Computed values

- Ba2La4CuPtO10 (space group Cmmm), at 300 K: DFT-r2SCAN median mean free path (MFP) of heat-conducting phonons 10 nm, median group velocity of heat-carrying phonons 2.3 km s⁻¹, median lifetime of the phonons responsible for heat conduction 5.0 ps
- V$_2$Y$_3$N$_6$ (space group No. 139): DFT-r2SCAN product of resistivity and electron mean free path along the least favourable axis 112 ×10⁻¹⁶ Ω m²